formula & symmetry & theory & remark & net magnetic moment [μB per formula unit] \\
\hline
MgRhCuSn & F-43m & r2SCAN & - & 0.00 \\
CdIn3Sn2 & P4/mmm & r2SCAN & - & 0.00 \\
KNaOsCl6 & P312 & r2SCAN+rVV10 & - & 0.00 \\
K2Si4O9 & P-1 & r2SCAN & - & 0.00 \\
Ta4Co7Ge6 & Im-3m & PBEsol & another spin order may be lower & 4.37 \\
CoFe & Cmm2 & r2SCAN & another spin order may be lower & 4.55 \\
RbMnSe2 & I-4m2 & SCAN & - & 4.00 \\
MnRh6Co & P-6m2 & PBEsol & - & 0.45 \\
Bi4Ni3S9 & C2/m & r2SCAN+rVV10 & - & 0.00 \\
CaEuMg4Cu4 & P-1 & HSE12s & another spin order may be lower & 7.27 \\
CsV3O6(SeO3)(TeO3) & P63 & r2SCAN & - & 0.00 \\
InRhO4 & P21/c & r2SCAN & - & 0.00 \\
MgTiN2 & Fd-3m & HSE06 & - & 0.00 \\
low kalsilite (KAlSiO4) & - & r2SCAN & - & 0.00 \\
CaNi2O3(O2) & Pmmn & r2SCAN+U & - & 0.00 \\
SrMgSi & P4/nmm & PBE & - & 0.00 \\
TaW4Pb & P4/nmm & r2SCAN & - & 0.00 \\
Mo3Co3Ag2 & Pmm2 & PBEsol & another spin order may be lower & 3.06 \\
B11 TiAu & P4/nmm & r2SCAN & - & 0.00 \\
SrCr2O5 & P21/m & LDA & - & 0.02 \\
KPd2Se3 & P-3m1 & r2SCAN & - & 0.00 \\
CoAg & P-6m2 & WC & another spin order may be lower & 1.71 \\
Fe3Ni2 & Fmmm & PBEsol & another spin order may be lower & 8.25 \\
SrGa12O19 & P63/mmc & r2SCAN & - & 0.00 \\